Formula, Space group, System, Functional, Remark, Result
alpha-AgGaO2, R-3m, "C on O's site, in equilibrium with the phases into which the crystal would decompose", r2SCAN with HSE06 band edges, further charges may be stable, E_form at the VBM (q = -2) 12.45 eV
Y5Pt, C2/m, -, r2SCAN meta-GGA, -, density of states at the Fermi energy including spin-orbit interaction 0.74 per eV per atom; E_coh (SOC) 4.66 eV per atom
tetragonal Pt₂RhTa, No. 139, -, r2SCAN meta-GGA, -, imaginary dielectric function ε_2 (interband only) at 0.5 eV 63; imaginary dielectric function ε_2 (interband only) at 0.75 eV 37; imaginary dielectric function ε_2 (interband only) at 1 eV 31; imaginary dielectric function ε_2 (interband only) at 1.25 eV 32; imaginary dielectric function ε_2 (interband only) at 1.5 eV 27; imaginary dielectric function ε_2 (interband only) at 2 eV 18
tetragonal CoO₄Zn₂, No. 91, -, r2SCAN+U, -, per-axis rms displacement of Zn atoms from equilibrium at 0 K 0.041 angstrom; per-axis rms displacement of Co atoms from equilibrium at 0 K 0.033 angstrom; per-axis rms displacement of O atoms from equilibrium at 0 K 0.052 angstrom
orthorhombic Au₁₀CaLa, No. 47, -, r2SCAN meta-GGA, -, Re ε_r at 633 nm wavelength -8.6; imaginary part of the dielectric function at 633 nm 11
tetragonal MgRu₂V, No. 123, -, r2SCAN meta-GGA, -, worst-axis ρ_0λ 16.5 ×10⁻¹⁶ Ω m²
YTiO3F, C2/m, at 600 K, r2SCAN meta-GGA, -, "median phonon group velocity (heat-carrying modes, κ_max direction) 2.6 km s⁻¹; τ_median of heat carriers along the axis of largest κ 1.5 ps"
tetragonal Ag₅CuF₈, No. 82, -, r2SCAN meta-GGA, -, m_e* 13.00 mₑ
Zn2InAl, R-3m, -, r2SCAN meta-GGA, -, mean atoms-in-molecules (AIM) basin volume for Zn 18.7 Å³; mean atoms-in-molecules (AIM) basin volume for In 21.4 Å³; mean atoms-in-molecules (AIM) basin volume for Al 13.4 Å³
tetragonal As₂CoIrSr, No. 119, -, r2SCAN meta-GGA, -, EFG tensor eigenvalue V_zz for Sr -2.43 ×10²¹ V/m²; asymmetry parameter of the electric field gradient at Sr 0.03; magnitude of the Sr quadrupole coupling constant 17.9 MHz; highest Sr NQR frequency 2.99 MHz; asymmetry parameter of the electric field gradient at Co 0.02
Cu3VTe2S2, Cmm2, -, r2SCAN meta-GGA, without LO-TO splitting, highest Γ-point phonon frequency 433 cm-1
tetragonal Fr₄HfTe₄, No. 121, -, r2SCAN+rVV10, -, m_e* in the ab plane 1.0 mₑ; electron effective mass along the c axis 1.1 mₑ
TaN-terminated Ta₂N(101̄1) (ε-Fe2N structure)/W(110) interface, -, -, r2SCAN+rVV10, -, interfacial work of separation 3.83 J/m2; work of adhesion (lesser of the work of separation and twice the metal surface energy) 3.83 J/m2; contact angle θ 91.1 deg; vertical distance across the interface 1.59 angstrom
Zr8C5N3, R-3m, -, r2SCAN meta-GGA, -, elastic modulus c11 484 GPa; elastic modulus c12 121 GPa; elastic modulus c13 128 GPa; elastic modulus c33 472 GPa; elastic modulus c44 186 GPa; elastic modulus c14 -8.2 GPa
monoclinic Pb₆S₂Se₃Te, No. 12, -, HLE16, -, m_e* 0.22 mₑ
cubic AlGa₃P₄, No. 215, -, r2SCAN meta-GGA, without LO-TO splitting, highest Γ-point phonon frequency 434 cm-1
tetragonal Pb₂Pt, No. 140, "(100) slab, slab thickness = 10.5 Å", HISS+SOC, -, WF 3.9 eV
cubic Fe₇Ge₆Ti₄, No. 229, -, r2SCAN meta-GGA, -, ΔE_f -0.3 eV per atom
tetragonal Ag₂AlInLa, No. 107, 3:3 superlattice, TM, -, density of electronic states g(E) within roughly 0.4 eV on either side of the Fermi level 0.636 states/eV per atom
ScZr12Zn3, P4/mmm, -, r2SCAN meta-GGA, -, reflectance trough wavelength 390 nm; reflectance R(λ_dip) 49 %
tetragonal As₂Ba₄S, No. 122, -, r2SCAN+rVV10, -, calculated smallest direct gap 1.44 eV
amorphous Ge36Si9Se55, -, -, a learned potential, -, dens. 4.279 g/cm3; atomic density (N) 35.737 atoms/nm³; mean coordination number ⟨r⟩ 2.910
cubic IrMoTaV, No. 216, -, vdW-DF2, -, mean atomic volume 16 Å³/atom
orthorhombic Al₄MgS₇, No. 31, -, r2SCAN meta-GGA, -, energy above the convex hull 83 meV atom⁻¹; cohesive energy 4.32 eV per atom; crystallographic density D_x 2.07 g/cm3